Calculated properties

According to r²SCAN, Cd2Hg3S5 (R3m) has a cell volume (hexagonal axes, 30 atoms) of 773.2 Å³.

At the r2SCAN+rVV10 level, Ni3 Sn1 (P63/mmc, no. 194) shows a cell volume (8 atoms) of 99.16 Å³.

At the HSE06 level, C2 Ge1 Se1 Zr4 (P-6m2, no. 187) shows a cell volume of 130.6 Å³ and a number of atoms in the cell of 8.

According to r²SCAN, Ca1 O2 S2 Sr3 (P4/mmm, no. 123) has a cell volume of 177.6 Å³ and a number of formula units Z of 1.